{"formula": "CdPb2S3", "sg": "Immm", "case": "-1.6% biaxial strain in the (001) plane", "xc": "r2SCAN", "lowest zone-centre optic mode frequency (negative when imaginary) [cm^-1]": 34.35, "direction-averaged optical dielectric constant": 11.72, "long-wavelength index of refraction (isotropic average)": 3.423}
{"formula": "YNiAl", "sg": "P-62m", "xc": "PBE", "a-axis lattice constant [angstrom]": 7.040, "cell parameter along the c axis [angstrom]": 3.837, "measured": "a = 7.04, c = 3.84 Å (ZrNiAl type)"}
{"formula": "GeHf₄S₄Si₃", "sg": "I-42m, No. 121", "xc": "r²SCAN+rVV10", "atomic volume [A^3/atom]": 16.7}
{"formula": "MgCdTi2O6", "sg": "R3", "xc": "r2SCAN", "formation enthalpy [eV/atom]": -2.88}
{"formula": "Ag₂BGaO₄", "sg": "I-4, No. 82", "case": "silver vacancy defect, Wyckoff 2c, x = 0, y = 0.5, z = 0.25, at equilibrium with the competing phases the host would decompose into", "xc": "r²SCAN with HSE06 band edges", "defect formation energy E^f for a mid-gap Fermi level [eV]": 0.47}
{"formula": "Cl₆InNaTh", "sg": "P-31c, No. 163", "xc": "r²SCAN+rVV10", "In 5s electron count per atom (filled states)": 2.0, "band center ε_5s − E_VBM of occupied In states [eV]": -1.79, "In 5p electron count per atom (filled states)": 0.7, "Th 6d electron count per atom (filled states)": 2.0, "Th 5f electron count per atom (filled states)": 0.6, "band center ε_5f − E_VBM of occupied Th states [eV]": -2.44}
{"formula": "Al/Ge junction, Al(001) on Ge(001), with substitutional B on the Ge site at the interface", "case": "impurity sheet density 1.55×10¹⁴ cm⁻²", "xc": "HSE06", "remark": "an idealized interface; the same calculation in r2SCAN failed its lab check", "ΔE vs. main interface site (Ge site, Ge interior) [eV]": 0.44, "energy for Ge-site substitution in the third atomic layer of Ge with respect to the main interfacial site [eV]": 0.00}
{"formula": "NbWMoSe6", "sg": "Cm", "case": "at 2 GPa", "xc": "mBEEF", "DOS within ~0.2 eV of EF [states/eV per atom]": 0.395}
{"formula": "AgBi₂NaS₄", "sg": "I-4m2, No. 119", "xc": "r2SCAN", "NN Ag–S separation [angstrom]": 2.81, "NN Bi–S separation [angstrom]": 2.81, "NN Na–S separation [angstrom]": 2.81}
{"formula": "Sb₂Se₃", "sg": "C2/m, No. 12", "case": "substitutional nitrogen impurity at the selenium site, 4i site at (0.12, 0, 0.96), under the growth conditions most favorable for the defect", "xc": "r²SCAN+rVV10 with HSE06 band edges", "defect formation energy E^f for a mid-gap Fermi level [eV]": 2.46}
{"formula": "Hf₃O₈Si", "sg": "I-42m, No. 121", "case": "neutral oxygen vacancy defect, 8i, frac. coords. 0.2 0.2 0.42, μ_O at the O-rich limit", "xc": "r2SCAN", "formation energy E_f [eV]": 6.33}
{"formula": "BaPbSi2O6", "sg": "Cmcm", "xc": "r2SCAN", "upper limit of the phonon spectrum [cm^-1]": 1160, "maximum ωLO(Γ) [cm^-1]": 1160, "average phonon frequency ⟨ω⟩ [cm^-1]": 418, "Debye temperature θD from the average phonon frequency [K]": 801, "largest gap in the phonon spectrum [cm^-1]": 113, "vibrational energy at 0 K [meV per atom]": 77.7}
{"formula": "MoN", "sg": "Pm-3m", "case": "C substituting for N, 1 in 12", "xc": "PBEsol+D3(BJ)-ATM", "substitution energy [eV]": 2.61}
{"formula": "As₃Ba₅", "sg": "C2/m, No. 12", "xc": "r²SCAN+rVV10", "atomic volume [A^3/atom]": 37.4}
{"formula": "ThNiSn", "sg": "F-43m", "case": "(111) surface, ending in Th over Ni, from the bulk band edges", "xc": "r2SCAN", "surface ionization potential (IP) [eV]": 2.58}
{"formula": "CCsNS", "sg": "Pnma, No. 62", "xc": "r²SCAN+rVV10", "effective mass of electrons along the crystallographic a axis [mₑ]": 0.70, "electron effective mass along c [mₑ]": 0.80, "effective electron mass in the b direction [mₑ]": 4.2}
{"formula": "SrAg2Te2", "sg": "Pnma", "xc": "r²SCAN+SOC", "r2SCAN Eg w/ SOC [eV]": 1.00}
{"formula": "Cu₂Ga₃Y₃", "sg": "Cmcm, No. 63", "xc": "r2SCAN", "Y 4d partial density of states at the Fermi level per eV per Y atom": 0.68, "Cu 3d partial density of states at the Fermi level per eV per Cu atom": 0.11, "Ga 4s partial density of states at the Fermi level per eV per Ga atom": 0.024, "Ga 4p partial density of states at the Fermi level per eV per Ga atom": 0.52}
{"formula": "GaMgZn₂", "sg": "P4/mmm, No. 123", "xc": "r2SCAN", "DOS at EF [per eV per atom]": 0.29}
{"formula": "Bi₈Se₃", "sg": "R-3m, No. 166", "xc": "r²SCAN+rVV10", "absorptive part of the interband relative permittivity at 3 eV": 22, "absorptive part of the interband relative permittivity at 5 eV": 4.5}
{"formula": "glassy Te-Ge-Sb-Si (28 at.% Ge, 12 at.% Sb and 8 at.% Si, balance Te)", "xc": "r²SCAN with HSE06's shift", "remark": "a learned potential made the glass", "refractive index at 1550 nm": 4.312}
{"formula": "Al₈Fe₄La", "sg": "I4/mmm, No. 139", "xc": "r2SCAN", "rms vibrational amplitude of lanthanum along a single axis at T = 298 K [angstrom]": 0.068, "rms vibrational amplitude of iron along a single axis at T = 298 K [angstrom]": 0.066, "rms vibrational amplitude of aluminum along a single axis at T = 298 K [angstrom]": 0.078}
{"formula": "B₂HfO₆Sr", "sg": "R-3, No. 148", "xc": "r2SCAN", "maximum polar-mode LO frequency ωLO [cm^-1]": 1401}
{"formula": "CuAuSn", "sg": "I4/mmm", "xc": "r2SCAN", "plasma frequency [eV]": 7.4, "root mean square electron velocity on the Fermi surface [×10⁶ m/s]": 1.14, "spin-summed density of states at the Fermi energy [per eV per atom]": 0.29, "EPC constant λ": 0.47, "transport electron-phonon coupling constant": 0.49, "phonon energy ħω where cumulative λtr(ω) reaches λtr/2 [meV]": 7.0}
{"formula": "HfIrRhZn", "sg": "F-43m, No. 216", "xc": "PBEsol+SOC", "plasma frequency [eV]": 2.6, "root mean square electron velocity on the Fermi surface [×10⁶ m/s]": 0.62, "logarithmic moment ωln of the Eliashberg function [meV]": 13, "coupling-weighted RMS phonon energy [meV]": 16, "λ⟨(ħω)²⟩ [meV²]": 17, "energy below which phonons contribute 50% of the EPC constant λ [meV]": 14}
{"formula": "HfOSe", "sg": "P2₁3, No. 198", "xc": "r²SCAN+rVV10", "shear modulus [GPa]": 62, "Young modulus [GPa]": 164}
{"formula": "copper zinc silicon sulfide (010) on a zinc telluride (110) substrate", "xc": "r²SCAN+rVV10", "work of separation (WoS) [J/m^2]": 0.51, "shortest interatomic distance across the interface [angstrom]": 2.52, "interface dipole potential [eV]": -0.02}
{"formula": "Mn2Rh3Si", "sg": "Cmmm", "xc": "r2SCAN", "Mn 3d partial density of states at the Fermi level per eV per Mn atom": 0.20, "Rh 4d partial density of states at the Fermi level per eV per Rh atom": 0.19, "Si 3p partial density of states at the Fermi level per eV per Si atom": 0.10}
{"formula": "VW₃", "sg": "Fm-3m, No. 225", "xc": "r²SCAN+D3(BJ)", "formation enthalpy [eV/atom]": -0.09}
{"formula": "Ir₄Sc₄Y₅", "sg": "I4/m, No. 87", "xc": "r2SCAN", "plasma frequency ωp [eV]": 1.98, "root mean square (RMS) electron velocity on the Fermi surface [×10⁵ m/s]": 1.77, "product of resistivity and mean free path [×10⁻¹⁶ Ω m²]": 24.5, "minimum unscreened plasma frequency [eV]": 1.82, "ωp,max [eV]": 2.27, "ρλ product along the best axis [×10⁻¹⁶ Ω m²]": 20.0}
{"formula": "Co₄HfRh", "sg": "F-43m, No. 216", "xc": "r2SCAN", "ε′(633 nm)": -6.4, "imaginary part of the dielectric function at 633 nm": 20}
{"formula": "AsBaPd₂Sb", "sg": "I4/mmm, No. 139", "case": "sheared by +2.25% between the [001] and [110] axes", "xc": "r2SCAN", "mean nearest-neighbor separation [angstrom]": 2.801, "d_min(Sb–first shell) [angstrom]": 2.751, "first-shell Sb bond distance (max.) [angstrom]": 2.986}